Computed values

compound, symmetry, functional, high-frequency dielectric constant ε∞ (r2SCAN)
orthorhombic rubidium copper niobium telluride Rb2CuNbTe4, Fddd, r²SCAN, 6.48